When Cd on the K site (Cd_K) in rhombohedral K2Cd(SeO3)2 (R-3m, no. 166) is calculated with r2SCAN with HSE06 band edges, the (+1/0) thermodynamic transition level above the valence band edge is 3.13 eV, the (+1/0) thermodynamic transition level below the conduction band edge is 2.33 eV, the (0/-1) thermodynamic transition level above the valence band edge is 3.53 eV, the (0/-1) thermodynamic transition level below the conduction band edge is 1.94 eV, the (-1/-3) thermodynamic transition level above the valence band edge is 4.94 eV and the (-1/-3) thermodynamic transition level below the conduction band edge is 0.53 eV. We ran DFT-HSE06 on an Al atom occupying a Ti lattice site (Al_Ti) in monoclinic Lu2Ti4O11 (C2/c, no. 15) (Wyck. 8f, x/a = 0.03, y/b = 0.48, z/c = 0.4) (remark: further charges may be stable) and found that its (+2/+1) thermodynamic transition level above the valence band edge is 0.65 eV, its (+2/+1) thermodynamic transition level below the conduction band edge is 4.15 eV, its (+1/-1) thermodynamic transition level above the valence band edge is 1.10 eV and its (+1/-1) thermodynamic transition level below the conduction band edge is 3.71 eV. We ran DD-RSH-CAM on an Al atom occupying a Ge lattice site (Al_Ge) in zinc-blende GeSi and found that its (0/-1) thermodynamic transition level above the valence band edge is 0.03 eV and its (0/-1) thermodynamic transition level below the conduction band edge is 0.97 eV. We ran DD-RSH-CAM on H in an interstitial position (H_i) in rhombohedral Zn4SeS3 (R3m, no. 160) and found that its (+1/-1) thermodynamic transition level above the valence band edge is 2.20 eV and its (+1/-1) thermodynamic transition level below the conduction band edge is 1.14 eV. When a Sm atom occupying a K lattice site (Sm_K) in tetragonal K3(SeO4)F (I4/mcm, no. 140) (8h site at (0.19, 0.69, 0)) is calculated with DFT-HSE06 (remark: further charges may be stable; 4f levels left out), the (+2/0) thermodynamic transition level above the valence band edge is 4.06 eV and the (+2/0) thermodynamic transition level below the conduction band edge is 2.15 eV. When Ge on Hg's site in Hg2GeO4 (Fddd) is calculated with DD-RSH-CAM (remark: further charges may be stable), the (+2/+1) thermodynamic transition level above the valence band edge is 2.99 eV, the (+2/+1) thermodynamic transition level below the conduction band edge is 0.18 eV, the (+1/0) thermodynamic transition level above the valence band edge is 3.13 eV and the (+1/0) thermodynamic transition level below the conduction band edge is 0.04 eV. When N on O's site in YAG (Y3Al5O12) (Ia-3d) is calculated with DFT-HSE06, the (0/-1) thermodynamic transition level above the valence band edge is 2.75 eV and the (0/-1) thermodynamic transition level below the conduction band edge is 3.56 eV. When a Mg atom occupying a Cu lattice site (Mg_Cu) in stannite Cu2ZnGeSe4 is calculated with DFT-HSE06, the (+1/0) thermodynamic transition level above the valence band edge is 0.93 eV and the (+1/0) thermodynamic transition level below the conduction band edge is 0.00 eV. When a Si–H defect pair (Si_Ge–H_i) in diamond-cubic Ge (Fd-3m, no. 227) is calculated with DFT-HSE06, the (+1/-1) thermodynamic transition level above the valence band edge is 0.29 eV and the (+1/-1) thermodynamic transition level below the conduction band edge is 0.46 eV. When an Yb atom occupying a Ta site (Yb_Ta) in O71.43Ta28.57 glass (avg. over sites) is calculated with DFT-HSE06 (remark: this method failed its lab check; a learned potential made the glass; often metastable), the (-2/-3) thermodynamic transition level above the valence band edge is 5.13 eV and the (-2/-3) thermodynamic transition level below the conduction band edge is -0.24 eV. We ran DFT-HSE06 on a Sn atom occupying a Sb lattice site (Sn_Sb) in hexagonal Rb3Sb and found that its (+1/0) thermodynamic transition level above the valence band edge is 0.23 eV and its (+1/0) thermodynamic transition level below the conduction band edge is 0.42 eV. When interstitial H in CuInHfS4 (Imma) is calculated with DFT-HSE06 (remark: further charges may be stable), the (+1/-1) thermodynamic transition level above the valence band edge is 1.19 eV and the (+1/-1) thermodynamic transition level below the conduction band edge is 0.11 eV. We ran DD-RSH-CAM on N on Se's site in Na3Tm2InSe6 (C2/m) (site 4i at 0.25 0 0.73) (remark: 4f levels left out) and found that its (+1/-1) thermodynamic transition level above the valence band edge is 0.81 eV and its (+1/-1) thermodynamic transition level below the conduction band edge is 1.86 eV. We ran DFT-HSE06 on Cu in an interstitial position (Cu_i) in orthorhombic Cs4Mg3H10 (Cmce, no. 64) (remark: further charges may be stable) and found that its (0/-1) thermodynamic transition level above the valence band edge is 3.54 eV and its (0/-1) thermodynamic transition level below the conduction band edge is 0.72 eV. When a B–Hf defect pair (B_Si–Hf_Si) in low quartz (SiO2) is calculated with PBE0 (remark: the host may rearrange around B_Si–Hf_Si(+1)), the (+1/0) thermodynamic transition level above the valence band edge is 0.73 eV. We ran r2SCAN+rVV10 with HSE06 band edges on a K interstitial (K_i) in orthorhombic RbKS (Pnma, no. 62) and found that its (+1/0) thermodynamic transition level above the valence band edge is 3.33 eV and its (+1/0) thermodynamic transition level below the conduction band edge is 0.08 eV. When O on C's site in C (Fd-3m) is calculated with DFT-r2SCAN, the (+2/+1) thermodynamic transition level above the valence band edge is -0.09 eV, the (+1/0) thermodynamic transition level above the valence band edge is 1.52 eV, the (0/-1) thermodynamic transition level above the valence band edge is 3.53 eV and the (-1/-2) thermodynamic transition level above the valence band edge is 4.61 eV. Experimentally, C60 (Fm-3m) has a defect level below the conduction band of 0.3 eV (film, for O, acceptor-like recombination centre). We ran r2SCAN with HSE06 band edges on interstitial F in Ca4Si2O7F2 (P21/c) and found that its (0/-1) thermodynamic transition level above the valence band edge is 2.28 eV and its (0/-1) thermodynamic transition level below the conduction band edge is 4.17 eV. When Ta on the Na site (Ta_Na) in rhombohedral NaBa3TaO6 (R-3c, no. 167) is calculated with DFT-HSE06, the (+4/+3) thermodynamic transition level above the valence band edge is 3.25 eV, the (+4/+3) thermodynamic transition level below the conduction band edge is 1.67 eV, the (+3/+2) thermodynamic transition level above the valence band edge is 3.59 eV, the (+3/+2) thermodynamic transition level below the conduction band edge is 1.33 eV, the (+2/+1) thermodynamic transition level above the valence band edge is 3.83 eV and the (+2/+1) thermodynamic transition level below the conduction band edge is 1.10 eV. We ran DFT-HSE06 on an Al–Fe defect pair (Al_Si–Fe_i) in diamond cubic Si and found that its (+1/0) thermodynamic transition level above the valence band edge is 0.17 eV and its (+1/0) thermodynamic transition level below the conduction band edge is 0.98 eV. We ran DFT-HSE06 on a missing O atom (v_O) in rhombohedral MgSnO3 (R3c, no. 161) (remark: further charges may be stable) and found that its (+2/+1) thermodynamic transition level above the valence band edge is 2.66 eV, its (+2/+1) thermodynamic transition level below the conduction band edge is 1.48 eV, its (+1/0) thermodynamic transition level above the valence band edge is 2.85 eV and its (+1/0) thermodynamic transition level below the conduction band edge is 1.29 eV. When a Ca atom occupying a Dy lattice site (Ca_Dy) in monoclinic Dy2O3 (Wyckoff 4i, at 0.47 0 0.19 in direct coordinates) is calculated with DFT-HSE06 (remark: further charges may be stable; 4f levels left out), the (+1/-1) thermodynamic transition level above the valence band edge is 0.73 eV and the (+1/-1) thermodynamic transition level below the conduction band edge is 4.83 eV. We ran r2SCAN+rVV10 with HSE06 band edges on a F atom occupying a S lattice site (F_S) in GdFeO3-type BaZrS3 (direct coordinates 0.5 0.25 0.56, Wyckoff symbol 4c) and found that its (+1/0) thermodynamic transition level above the valence band edge is 1.81 eV and its (+1/0) thermodynamic transition level below the conduction band edge is 0.00 eV. When Na vacancy in Na2BeB2O5 (C2/c) is calculated with DFT-HSE06 (remark: further charges may be stable), the (0/-1) thermodynamic transition level above the valence band edge is 0.90 eV and the (0/-1) thermodynamic transition level below the conduction band edge is 5.86 eV.